Computed values

According to r2SCAN+rVV10, the (100) surface plane of SmSbTe in P4/nmm, tetragonal (SmSbTe termination above SmSbTe) has a vacuum work function of 4.41 eV. According to r2SCAN, the (001) surface of Co2Pd4P in P4/mmm has a vacuum work function of 5.20 eV.